Computed values

ZnTe(001) with a NiGe overlayer / r²SCAN / interfacial energy γ 1.17 J m⁻²
InGaAs₂(001) with a Ba overlayer / r²SCAN / interfacial energy γ -2.10 J m⁻²
CdSe(0001̄) with a Ti overlayer / r²SCAN / interfacial energy γ -1.39 J m⁻²
La3Sn7 on α-Ga2O3(0001) / r²SCAN / interfacial energy γ -1.05 J m⁻²
β-Ga₂O₃(001) with a TiP overlayer / r²SCAN / interfacial energy γ -1.24 J m⁻²
AlSb(110) with a TiSi overlayer / r²SCAN / interfacial energy γ 1.23 J m⁻²
Ge(111) with a MoRh₃ overlayer / r²SCAN / interfacial energy γ 0.03 J m⁻²
AlGaN₂(0001) with a Zr₂Ni overlayer / r²SCAN / interfacial energy γ -1.09 J m⁻²
Ta2Si on AlGaN2(0001) / r²SCAN / interfacial energy γ 1.68 J m⁻²
AlGaAs₂(001) with a Zr₂Ni overlayer / r²SCAN / interfacial energy γ -0.32 J m⁻²
GaN(0001) with an InBi overlayer / r²SCAN / interfacial energy γ 1.30 J m⁻²
Si(100) with a Ta₅Si₃ overlayer, with interfacial B / r²SCAN / interfacial energy γ 1.59 J m⁻²
Pd3Sn on AlGaN2(10-10) / r²SCAN / interfacial energy γ 1.89 J m⁻²
Ge(100) with a Zr₅Pb₃ overlayer / r²SCAN / interfacial energy γ -0.34 J m⁻²
InAs(110) with a ReSi overlayer / r²SCAN / interfacial energy γ 1.73 J m⁻²
Bi on SiGe(110) / r²SCAN / interfacial energy γ 0.606 J m⁻²
CdSe(0001̄) with a Bi overlayer / r²SCAN / interfacial energy γ 0.498 J m⁻²
NiBi2 on Ge(001) / r²SCAN / interfacial energy γ 0.51 J m⁻²
AuPb2 on AlGaSb2(110) / r²SCAN / interfacial energy γ 0.47 J m⁻²
β-Ga₂O₃(100) with a CuSe₂ overlayer / r²SCAN / interfacial energy γ 0.85 J m⁻²
Ge(111) with a Ta₅Sb₄ overlayer / r²SCAN / interfacial energy γ 1.03 J m⁻²
Si(111) with a ReSi overlayer, with interfacial Er / r²SCAN / interfacial energy γ 0.44 J m⁻²
AlGaN₂(0001̄) with a RhPb₂ overlayer / r²SCAN / interfacial energy γ 1.18 J m⁻²
c-BN(001) with a Zr₂Ga overlayer / r²SCAN / interfacial energy γ 2.73 J m⁻²